Simulation summary

GFN1-xTB (tight binding) run on C1 Ge3 Si6 (space group Imm2, #44) finished: lowest optical phonon frequency at Γ (imaginary shown as negative) = 64.99 1/cm
BEEF-vdW run on Ba1 Cd1 O2 (space group P3121, #152) finished: lowest optical phonon frequency at Γ (imaginary shown as negative) = 27.13 1/cm
DFT-PBEsol run on Ti2V3C4 (space group C2/m), at 4 GPa finished: lowest optical phonon frequency at Γ (imaginary shown as negative) = 228.7 1/cm
SevenNet-0 (machine-learned potential) run on Co5 In1 (space group P-62m, #189) finished: lowest optical phonon frequency at Γ (imaginary shown as negative) = 105.3 1/cm
PET-OMAD-S (machine-learned potential) run on Al1 Ga1 In2 P4 (space group Pm, #6), -3% uniaxial strain along [010] finished: lowest optical phonon frequency at Γ (imaginary shown as negative) = 48.29 1/cm
MACE-MPA-0 (machine-learned potential) run on Mg1 O8 Sb4 (space group P-1, #2) finished: lowest optical phonon frequency at Γ (imaginary shown as negative) = -157.6 1/cm
DFT (r2SCAN) run on Au1 N1 Ti3 (space group Pm-3m, #221), +3% biaxial strain in the (001) plane, other dimensions held finished: lowest optical phonon frequency at Γ (imaginary shown as negative) = 113.4 1/cm
MACE-MPA-0 (machine-learned potential) run on B1 Ga1 Mn1 (space group Cmmm, #65) finished: lowest optical phonon frequency at Γ (imaginary shown as negative) = 69.06 1/cm